Computed values

* Sc3RuSi3 in C2/m, temperature: 300: PET-MAD, anharmonic (SCPH), at 300 K, on a structure that the potential relaxed and DFT didn't V(300 K) from SCPH with an ML potential 17.56 Å3/atom, vibrational entropy at room temperature from SCPH with a machine-learning potential 175.7 J/(mol K)
* Y$_4$Ta$_{12}$O$_{35}$S in Cm, temperature: 300: PET-OMAD, anharmonic (SCPH), at 300 K, on a structure that the potential relaxed and DFT didn't V(300 K) from SCPH with an ML potential 12.54 Å3/atom, vibrational entropy at room temperature from SCPH with a machine-learning potential 1035 J/(mol K)